Simulation summary

[r²SCAN] orthorhombic TiZrSi (Pnma, no. 62) (remark: the magnetic order is undecided): net magnetisation per formula unit = 0.98 Bohr magnetons
[r2SCAN+rVV10] tetragonal NbGaSr₂O₆ (I4/m, no. 87): net magnetisation per formula unit = 0.00 Bohr magnetons
[r²SCAN] orthorhombic OsTcWSc (Pmma, no. 51): net magnetisation per formula unit = 0.00 Bohr magnetons
[r²SCAN] cubic Pt₂HfMg (Fm3̄m, no. 225): net magnetisation per formula unit = 0.00 Bohr magnetons
[r2SCAN+rVV10] rhombohedral LiTeO₃ (R3, no. 146): net magnetisation per formula unit = 0.00 Bohr magnetons
[BLYP] L21 Co₂TiSi: net magnetisation per formula unit = 2.01 Bohr magnetons
[r²SCAN] rhombohedral Rh₆SbTe₁₅ (R3, no. 146): net magnetisation per formula unit = 0.00 Bohr magnetons
[r²SCAN] hexagonal Fe₂LaGe (P6₃/mmc, no. 194) (remark: another spin order may be lower): net magnetisation per formula unit = 4.41 Bohr magnetons